Crystal; Space group; System; Theory; Remark; Result
TiIr6Rh; Fm-3m; Co substituting for Rh, 1 in 4; DFT-r2SCAN; -; "DOS within ~0.4 eV of EF 0.810 states/eV per atom; spin polarisation in the vicinity of the Fermi level 0.09 %; maximum atom-resolved spin moment 1.978 Bohr magnetons"
WMoRuCo5; C2; -; DFT-r2SCAN; -; DOS within ~0.4 eV of EF 0.834 states/eV per atom
YCu3Ga2; No. 194; Ge atom occupying a Ga lattice site, 1-in-12 replacement; SG4; -; DOS within ~0.4 eV of EF 0.428 states/eV per atom
W3Mo3Al2; R32; Ge substituting for Al, 1 in 8; vdW-DF-cx; -; DOS within ~0.4 eV of EF 0.438 states/eV per atom
ZrMoSe4; Pmmn; on the lattice of ZrMoS4; DFT-PBEsol; -; DOS within ~0.4 eV of EF 0.596 states/eV per atom
Pd5InSe; P4/mmm; Br substituting for Se, 1 in 4; HSEsol; -; DOS within ~0.4 eV of EF 0.336 states/eV per atom
Rh10SnGe5; No. 6; biaxially strained by -1.5% in the (001) plane; DFT-PBEsol; -; "DOS within ~0.4 eV of EF 0.537 states/eV per atom; E(ε) − E(0) 5.716 meV/atom; average in-plane stress (tensile positive) -4.272 GPa"
Zr2Sc16As6P9S3; No. 2; middle impurity pair; DFT-HSE06; -; DOS within ~0.4 eV of EF 0.201 states/eV per atom
Sc2GeSe; No. 166; neutral missing Se atom, 28-atom supercell; DFT-HSE06; -; DOS within ~0.4 eV of EF 0.227 states/eV per atom
HfZr4Se7Te3; No. 156; Bi atom occupying a Zr lattice site (site 1 of 4), 8.33% Bi-doped; rVV10; doubtful: the average over energy may be far from the value at the Fermi level itself, and can even change the other way; DOS within ~0.4 eV of EF 0.257 states/eV per atom
Zr5FeSb3; P63/mcm; Co substituting for Fe, 1 in 4; DFT-r2SCAN; -; "DOS within ~0.4 eV of EF 0.604 states/eV per atom; spin polarisation in the vicinity of the Fermi level 2.54 %; maximum atom-resolved spin moment 2.423 Bohr magnetons"
Ta3NbW5; No. 44; -; DFT-r2SCAN; -; "DOS within ~0.4 eV of EF 0.652 states/eV per atom; mixing energy relative to Nb4W5 and Ta4W5 in the I4/mmm structure 0.595 meV/atom"
LuAuSi; No. 187; In atom occupying a Si lattice site, 1-in-8 replacement; GAM; -; DOS within ~0.4 eV of EF 0.284 states/eV per atom
L12 CrNi3; -; -; AM05; -; "DOS within ~0.4 eV of EF 1.292 states/eV per atom; spin polarisation in the vicinity of the Fermi level 65.49 %; maximum atom-resolved spin moment 2.142 Bohr magnetons"
Lu2HfC2; No. 71; -; DFT-r2SCAN; -; "DOS within ~0.4 eV of EF 0.357 states/eV per atom; max. Γ phonon freq. (computed cell) 614.9 1/cm"
BaPd2Bi3; No. 166; neutral C interstitial defect, 24-atom supercell; DFT (LDA); -; DOS within ~0.4 eV of EF 0.484 states/eV per atom